{"formula": "Pd5BiSe", "sg": "P4/mmm", "xc": "r2SCAN", "energy above hull [meV/atom]": 47, "cohesive energy [eV/atom]": 3.83, "states at Fermi level [per eV per atom]": 0.58, "unenhanced Sommerfeld coefficient [mJ/(mol K²)]": 9.59, "density [g/cm³]": 11.14, "formation energy with spin-orbit coupling [eV/atom]": -0.181}
{"formula": "tetragonal Pd4Cu3Zn", "sg": "I4/mmm, no. 139", "xc": "r2SCAN", "energy above hull [meV/atom]": 0.0, "cohesive energy [eV/atom]": 3.98, "states at Fermi level [per eV per atom]": 0.23, "unenhanced Sommerfeld coefficient [mJ/(mol K²)]": 4.32, "density [g/cm³]": 10.59, "measured": "Pd4Cu3Zn (bortnikovite, tetragonal, P4/mmm): density 11.16 g/cm³ (calculated from X-ray cell, natural mineral)"}
{"formula": "monoclinic SrIr2Sb2", "sg": "P21/m, no. 11", "xc": "r2SCAN", "energy above hull [meV/atom]": 26, "cohesive energy [eV/atom]": 4.81, "states at Fermi level [per eV per atom]": 0.50, "unenhanced Sommerfeld coefficient [mJ/(mol K²)]": 5.85, "density [g/cm³]": 10.66, "formation energy with spin-orbit coupling [eV/atom]": -0.561}
{"formula": "monoclinic Sr2Zn2Al", "sg": "C2/m, no. 12", "xc": "r2SCAN", "energy above hull [meV/atom]": 17, "cohesive energy [eV/atom]": 2.27, "states at Fermi level [per eV per atom]": 0.56, "unenhanced Sommerfeld coefficient [mJ/(mol K²)]": 6.55, "density [g/cm³]": 4.08}
{"formula": "tetragonal PdPu2N2", "sg": "I4/mmm, no. 139", "xc": "r2SCAN", "energy above hull [meV/atom]": 0.0, "cohesive energy [eV/atom]": 5.30, "states at Fermi level [per eV per atom]": 0.19, "unenhanced Sommerfeld coefficient [mJ/(mol K²)]": 2.20, "density [g/cm³]": 13.03, "formation energy with spin-orbit coupling [eV/atom]": -1.276}
{"formula": "cubic DyCu3Mn4O12", "sg": "Im-3, no. 204", "xc": "r2SCAN+U", "energy above hull [meV/atom]": 9, "states at Fermi level [per eV per atom]": 0.17, "unenhanced Sommerfeld coefficient [mJ/(mol K²)]": 8.0, "density [g/cm³]": 6.66, "net moment without 4f moments [μB per formula unit]": 10.00}
{"formula": "tetragonal ZrPd4In3", "sg": "P4/mmm, no. 123", "xc": "r2SCAN", "energy above hull [meV/atom]": 35, "cohesive energy [eV/atom]": 4.30, "states at Fermi level [per eV per atom]": 0.45, "unenhanced Sommerfeld coefficient [mJ/(mol K²)]": 8.56, "density [g/cm³]": 10.1}
{"formula": "La2Ni4SnSb3", "sg": "P-4m2", "xc": "r2SCAN", "energy above hull [meV/atom]": 6, "cohesive energy [eV/atom]": 4.46, "states at Fermi level [per eV per atom]": 0.53, "unenhanced Sommerfeld coefficient [mJ/(mol K²)]": 12.4, "density [g/cm³]": 8.22, "formation energy with spin-orbit coupling [eV/atom]": -0.724}
{"formula": "tetragonal CuAgZn2", "sg": "I-4m2, no. 119", "xc": "r2SCAN", "energy above hull [meV/atom]": 64, "cohesive energy [eV/atom]": 2.46, "states at Fermi level [per eV per atom]": 0.22, "unenhanced Sommerfeld coefficient [mJ/(mol K²)]": 2.12, "density [g/cm³]": 8.93}
{"formula": "orthorhombic BaAu2Zn", "sg": "Pnma, no. 62", "xc": "r2SCAN", "energy above hull [meV/atom]": 67, "cohesive energy [eV/atom]": 3.18, "states at Fermi level [per eV per atom]": 0.43, "unenhanced Sommerfeld coefficient [mJ/(mol K²)]": 4.12, "density [g/cm³]": 10.43, "formation energy with spin-orbit coupling [eV/atom]": -0.586}
{"formula": "monoclinic Sr3In3Ga", "sg": "C2/m, no. 12", "xc": "r2SCAN", "energy above hull [meV/atom]": 29, "cohesive energy [eV/atom]": 2.76, "states at Fermi level [per eV per atom]": 0.39, "unenhanced Sommerfeld coefficient [mJ/(mol K²)]": 6.37, "density [g/cm³]": 5.01}
{"formula": "tetragonal Y3NiRu2", "sg": "P4/mmm, no. 123", "xc": "r2SCAN", "energy above hull [meV/atom]": 4, "cohesive energy [eV/atom]": 5.28, "states at Fermi level [per eV per atom]": 0.35, "unenhanced Sommerfeld coefficient [mJ/(mol K²)]": 4.92, "density [g/cm³]": 7.53}
{"formula": "tetragonal Sc4C2ON", "sg": "I-4m2, no. 119", "xc": "r2SCAN", "energy above hull [meV/atom]": 89, "cohesive energy [eV/atom]": 6.55, "states at Fermi level [per eV per atom]": 0.36, "unenhanced Sommerfeld coefficient [mJ/(mol K²)]": 6.80, "density [g/cm³]": 4.06}
{"formula": "VNi2Zn", "sg": "Fm-3m", "xc": "r2SCAN", "energy above hull [meV/atom]": 50, "cohesive energy [eV/atom]": 4.04, "states at Fermi level [per eV per atom]": 0.75, "unenhanced Sommerfeld coefficient [mJ/(mol K²)]": 7.08, "density [g/cm³]": 8.28}
{"formula": "rhombohedral NiTe", "sg": "R3m, no. 160", "xc": "r2SCAN", "energy above hull [meV/atom]": 4, "cohesive energy [eV/atom]": 3.65, "states at Fermi level [per eV per atom]": 0.53, "unenhanced Sommerfeld coefficient [mJ/(mol K²)]": 2.48, "density [g/cm³]": 8.09, "formation energy with spin-orbit coupling [eV/atom]": -0.184, "measured": "NiTe (NiAs type, P63/mmc): density 8.08 g/cm³ (powder, pycnometry), formation enthalpy -8.52 kcal/mol (298 K); NiTe (P63/mmc): cohesive energy 660 kJ/mol (heats of formation)"}
{"formula": "orthorhombic Ba3Pd2Zn9", "sg": "Immm, no. 71", "xc": "r2SCAN", "energy above hull [meV/atom]": 85, "cohesive energy [eV/atom]": 2.26, "states at Fermi level [per eV per atom]": 0.41, "unenhanced Sommerfeld coefficient [mJ/(mol K²)]": 13.6, "density [g/cm³]": 6.43}
{"formula": "tetragonal Cu3Al2Se6", "sg": "I-42d, no. 122", "xc": "r2SCAN", "energy above hull [meV/atom]": 92, "cohesive energy [eV/atom]": 3.59, "states at Fermi level [per eV per atom]": 0.70, "unenhanced Sommerfeld coefficient [mJ/(mol K²)]": 18.1, "density [g/cm³]": 4.88}
{"formula": "monoclinic Fe2Ni5Pd5", "sg": "C2/m, no. 12", "xc": "r2SCAN", "energy above hull [meV/atom]": 52, "cohesive energy [eV/atom]": 4.49, "states at Fermi level [per eV per atom]": 0.65, "unenhanced Sommerfeld coefficient [mJ/(mol K²)]": 18.2, "density [g/cm³]": 10.18}
{"formula": "tetragonal WSi2", "xc": "r2SCAN", "energy above hull [meV/atom]": 0.0, "cohesive energy [eV/atom]": 6.08, "states at Fermi level [per eV per atom]": 0.06, "unenhanced Sommerfeld coefficient [mJ/(mol K²)]": 0.45, "density [g/cm³]": 9.90, "formation energy with spin-orbit coupling [eV/atom]": -0.288, "measured": "density 9.857 g/cm³ (tetragonal), formation enthalpy -92.9 kJ/mol, or -0.321 eV/atom (tetragonal)"}
{"formula": "rhombohedral La5Co19", "sg": "R-3m, no. 166", "xc": "r2SCAN", "energy above hull [meV/atom]": 88, "cohesive energy [eV/atom]": 4.50, "states at Fermi level [per eV per atom]": 1.00, "unenhanced Sommerfeld coefficient [mJ/(mol K²)]": 56.6, "density [g/cm³]": 8.24}
{"formula": "trigonal SnSiTe3", "sg": "P-31m, no. 162", "xc": "r2SCAN+rVV10", "energy above hull [meV/atom]": 0.0, "cohesive energy [eV/atom]": 3.35, "states at Fermi level [per eV per atom]": 0.40, "unenhanced Sommerfeld coefficient [mJ/(mol K²)]": 4.75, "density [g/cm³]": 5.59, "formation energy with spin-orbit coupling [eV/atom]": -0.185}
{"formula": "YMg15", "sg": "P-6m2", "xc": "r2SCAN", "energy above hull [meV/atom]": 25, "cohesive energy [eV/atom]": 1.86, "states at Fermi level [per eV per atom]": 0.44, "unenhanced Sommerfeld coefficient [mJ/(mol K²)]": 16.8, "density [g/cm³]": 2.01}
{"formula": "monoclinic Ba2Zn3Al2", "sg": "C2/m, no. 12", "xc": "r2SCAN", "energy above hull [meV/atom]": 116, "cohesive energy [eV/atom]": 2.40, "states at Fermi level [per eV per atom]": 0.57, "unenhanced Sommerfeld coefficient [mJ/(mol K²)]": 9.45, "density [g/cm³]": 4.97}
{"formula": "V2MoPt", "sg": "P4/mmm", "xc": "r2SCAN", "energy above hull [meV/atom]": 88, "cohesive energy [eV/atom]": 5.50, "states at Fermi level [per eV per atom]": 0.88, "unenhanced Sommerfeld coefficient [mJ/(mol K²)]": 8.32, "density [g/cm³]": 11.28, "formation energy with spin-orbit coupling [eV/atom]": -0.342}
{"formula": "monoclinic NiCoAs2S2", "sg": "P21, no. 4", "xc": "r2SCAN", "energy above hull [meV/atom]": 14, "cohesive energy [eV/atom]": 3.92, "states at Fermi level [per eV per atom]": 0.21, "unenhanced Sommerfeld coefficient [mJ/(mol K²)]": 2.88, "density [g/cm³]": 6.16}
{"formula": "tetragonal UNi2As2", "sg": "P4/nmm, no. 129", "xc": "r2SCAN", "energy above hull [meV/atom]": 24, "cohesive energy [eV/atom]": 4.78, "states at Fermi level [per eV per atom]": 0.52, "unenhanced Sommerfeld coefficient [mJ/(mol K²)]": 6.15, "density [g/cm³]": 10.38, "formation energy with spin-orbit coupling [eV/atom]": -0.666}
{"formula": "tetragonal TaV2Co5", "sg": "I4/mmm, no. 139", "xc": "r2SCAN", "energy above hull [meV/atom]": 54, "cohesive energy [eV/atom]": 5.20, "states at Fermi level [per eV per atom]": 0.74, "unenhanced Sommerfeld coefficient [mJ/(mol K²)]": 14.00, "density [g/cm³]": 9.73, "formation energy with spin-orbit coupling [eV/atom]": -0.083}
{"formula": "trigonal Ti2Nb3Mo4", "sg": "P-3m1, no. 164", "xc": "r2SCAN", "energy above hull [meV/atom]": 22, "cohesive energy [eV/atom]": 5.78, "states at Fermi level [per eV per atom]": 1.05, "unenhanced Sommerfeld coefficient [mJ/(mol K²)]": 22.23, "density [g/cm³]": 8.51}
{"formula": "tetragonal Co2AgZn9", "sg": "P4/mmm, no. 123", "xc": "r2SCAN", "energy above hull [meV/atom]": 51, "cohesive energy [eV/atom]": 2.14, "states at Fermi level [per eV per atom]": 0.27, "unenhanced Sommerfeld coefficient [mJ/(mol K²)]": 7.6, "density [g/cm³]": 8.43}
{"formula": "monoclinic Y3Cu2Zn4", "sg": "C2/m, no. 12", "xc": "r2SCAN", "energy above hull [meV/atom]": 22, "cohesive energy [eV/atom]": 3.25, "states at Fermi level [per eV per atom]": 0.78, "unenhanced Sommerfeld coefficient [mJ/(mol K²)]": 16.65, "density [g/cm³]": 6.24}
{"formula": "tetragonal HfZr2TiN", "sg": "P4/mmm, no. 123", "xc": "r2SCAN", "energy above hull [meV/atom]": 90, "cohesive energy [eV/atom]": 6.22, "states at Fermi level [per eV per atom]": 0.58, "unenhanced Sommerfeld coefficient [mJ/(mol K²)]": 6.90, "density [g/cm³]": 7.78, "formation energy with spin-orbit coupling [eV/atom]": -0.782}
{"formula": "ScZr2Pd", "sg": "I4/mmm", "xc": "r2SCAN", "energy above hull [meV/atom]": 72, "cohesive energy [eV/atom]": 5.26, "states at Fermi level [per eV per atom]": 1.03, "unenhanced Sommerfeld coefficient [mJ/(mol K²)]": 9.68, "density [g/cm³]": 6.72}